Ta(110) on Ta-ended Ta2N(10−11) (ε-Fe2N structure) by r2SCAN+rVV10 → interfacial work of separation 4.63 J/m², work of adhesion (capped at twice the metal surface energy) 4.63 J/m², contact angle θ 51.7 °, vertical distance across the interface 1.77 Å
CoRh2Se2 (space group Ibam) by r²SCAN → per-atom electron population of the occupied Co(3d) states 7.9, occupied Co 3d band centre relative to E<sub>F</sub> -2.13 eV, per-atom electron population of the occupied Rh(4d) states 8.3, occupied Rh 4d band centre relative to E<sub>F</sub> -2.52 eV, per-atom electron population of the occupied Se(4p) states 4.2, occupied Se 4p band centre relative to E<sub>F</sub> -5.41 eV
LaIr<sub>3</sub>Ga<sub>2</sub> (space group P6/mmm, no. 191) by r²SCAN → formation energy from the elements -0.75 eV atom⁻¹
Na<sub>2</sub>LiSb (space group P6<sub>3</sub>/mmc, no. 194) by r2SCAN+rVV10 → distance to the convex hull 0.0 meV/atom, E<sub>coh</sub> 2.30 eV atom⁻¹, density 2.85 g cm⁻³, SOC-corrected formation energy -0.627 eV atom⁻¹
Y<sub>2</sub>S<sub>3</sub> (space group Pnma, no. 62), H<sub>i</sub> defect by HSE06 → E(+/-) - E<sub>VBM</sub> 1.25 eV, E<sub>CBM</sub> - E(+/-) 0.21 eV
C<sub>8</sub>H<sub>16</sub>N<sub>2</sub>O<sub>6</sub> (space group P2<sub>1</sub>/c, no. 14) by r2SCAN+rVV10 → electron DOS effective mass 14 mₑ, N<sub>c</sub> at 300 K 1.3e+21 cm⁻³, energy of the next conduction band above the lowest one 0.00 eV, effective mass of holes 24 mₑ, m*<sub>DOS</sub>,h 17 mₑ, effective DOS N<sub>v</sub> (T = 300 K) 1.7e+21 cm⁻³
ZrTi<sub>7</sub>N<sub>4</sub> (space group Imm2, no. 44) by PBEsol → density of states N(E) averaged over approximately E<sub>F</sub> ± 0.4 eV 0.517 states/eV per atom, Hill shear modulus 120.2 GPa, Young's modulus (Voigt–Reuss–Hill average) 303.5 GPa, maximum phonon frequency at Γ (simulation cell) 642.6 cm^-1, mixing energy relative to Zr<sub>2</sub>N and Ti<sub>2</sub>N in the P42/mnm structure 29.56 meV/atom, Hill-averaged Poisson ratio 0.262
MgSiO<sub>3</sub> post-perovskite by r²SCAN → dE_g/dT due to thermal expansion at 300 K -0.37 meV/K, band gap shift due to zero-point lattice expansion -148 meV, ΔE<sub>g</sub>(300 K) from thermal expansion (incl. zero-point) -207 meV
Na3Sr3GaP4 (space group P63mc), at 600 K by r2SCAN+rVV10 → a-axis phonon thermal conductivity κ<sub>ph</sub> 0.84 W/(m·K), b-axis lattice thermal conductivity 0.84 W/(m·K), κ<sub>lat</sub> (c axis) 0.94 W/(m·K)
SrBiF7 (space group P21/m) by r²SCAN → distance to the convex hull 0.0 meV/atom, E<sub>coh</sub> 3.93 eV atom⁻¹, density 5.77 g cm⁻³, SOC-corrected formation energy -2.736 eV atom⁻¹
Ag<sub>6</sub>Ga<sub>2</sub>Al (space group P-1, no. 2) by r²SCAN → Im ε<sub>inter</sub> at ħω = 0.5 eV 93, Im ε<sub>inter</sub> at ħω = 0.75 eV 59, Im ε<sub>inter</sub> at ħω = 1 eV 41, Im ε<sub>inter</sub> at ħω = 1.25 eV 31, Im ε<sub>inter</sub> at ħω = 1.5 eV 26, Im ε<sub>inter</sub> at ħω = 2 eV 19
Sn<sub>2</sub>GeF<sub>8</sub> (space group C2/m, no. 12), conduction-band electrons by HSE06+SOC → thermoelectric power at 900 K and a carrier density of 1e+18 cm⁻³ -760 uV/K, thermoelectric power at 900 K and a carrier density of 1e+19 cm⁻³ -562 uV/K, thermoelectric power at 900 K and a carrier density of 1e+20 cm⁻³ -364 uV/K, thermoelectric power at 900 K and a carrier density of 1e+21 cm⁻³ -170 uV/K
Mg<sub>14</sub>CrCu (space group P-6m2, no. 187) by r²SCAN → partial DOS of Cr 3d states at E<sub>F</sub> per eV and Cr atom 0.32, partial DOS of Cu 3d states at E<sub>F</sub> per eV and Cu atom 0.051
Mg<sub>5</sub>Au<sub>4</sub>Ga<sub>4</sub> (space group I4/m, no. 87) by r²SCAN → spectral reflectance R(λ) at 450 nm 77 %, spectral reflectance R(λ) at 550 nm 79 %, spectral reflectance R(λ) at 633 nm 79 %, spectral reflectance R(λ) at 650 nm 79 %
Mg2CuAu8 (space group Immm) by r²SCAN → mean Bader charge on magnesium atoms 1.65 e, mean Bader charge on copper atoms 0.38 e, mean Bader charge on gold atoms -0.46 e
La<sub>2</sub>OSe<sub>2</sub> (space group P2<sub>1</sub>/c, no. 14), 300 K by r²SCAN → a-axis phonon thermal conductivity κ<sub>ph</sub> 2.0 W/(m·K), b-axis lattice thermal conductivity 2.5 W/(m·K), κ<sub>lat</sub> (c axis) 2.4 W/(m·K)